{"compound": "rhombohedral CdZnS2", "space_group": "R3m", "method": "r2SCAN", "lowest q = 0 optical phonon frequency ν_opt (minus sign if imaginary) [cm^-1]": 34.15, "average electronic part of the relative permittivity": 5.512, "direction-averaged n(0)": 2.348}
{"compound": "TlIn2TiBr6", "space_group": "P-1", "method": "r2SCAN+U+rVV10", "effective density of states in the valence band at 300 K [cm^-3]": 4e+19, "valence-band separation Ev1 − Ev2 within the VBM spin channel [eV]": 0.76, "energy separation between the spin-up and spin-down valence-band maxima [eV]": 0.74}
{"compound": "ZnTeO4", "space_group": "Pbcn", "method": "r2SCAN", "O 2p orbital occupancy per atom": 5.1, "band center ε_2p − E_VBM of occupied O states [eV]": -3.25}
{"compound": "monoclinic LiFePb2O6", "space_group": "C2/c", "system": "(001) surface, 8.5-Å-thick slab", "method": "HSE06", "remark": "not the ground state", "magnetic moment per atom [μB per atom]": 0.37}
{"compound": "hexagonal TiNi3", "space_group": "P63/mmc", "method": "r2SCAN", "absorption cross section per unit volume of a small sphere in water from 400 to 700 nm [μm²/μm³]": 7.9, "absorption cross section per unit volume of a small sphere in water from 700 to 1350 nm [μm²/μm³]": 2.2}
{"compound": "P42/mnm RuIn3(001) on Fm-3m SrO(100), fit 2", "method": "r2SCAN+rVV10 with HSE06 band edges", "valence-band edge of RuIn3 above that of SrO [eV]": 2.52, "conduction-band edge of RuIn3 above that of SrO [eV]": -1.70}
{"compound": "monoclinic Pb3Sn2ZnS6", "space_group": "C2/m", "method": "HSE06", "volume [Å^3/atom]": 24.8}
{"compound": "orthorhombic Sr2MgGeO5", "space_group": "Ima2", "system": "(411) surface", "method": "r2SCAN", "remark": "may be polar", "E_surf [J m-2]": 1.16}
{"compound": "orthorhombic Sr2PtGe3", "space_group": "Fmmm", "system": "Pt 4f7/2 core level", "method": "HSE06", "binding energy with respect to EF [eV]": 70.28}
{"compound": "LaPdP", "space_group": "P-6m2", "method": "r2SCAN", "average interband dielectric loss factor ε″ over the 800–2500 nm band": 4.7}
{"compound": "cubic Au(100)/tetragonal Rb2CaH4(001)", "method": "r2SCAN+rVV10", "remark": "this method failed a lab check: work of separation", "interfacial work of separation [J m-2]": 0.716}
{"compound": "rhombohedral YAsO3", "space_group": "R3m", "method": "r2SCAN", "one-dimensional rms displacement of Y atoms at 0 K [Å]": 0.038, "one-dimensional rms displacement of As atoms at 0 K [Å]": 0.043, "one-dimensional rms displacement of O atoms at 0 K [Å]": 0.063}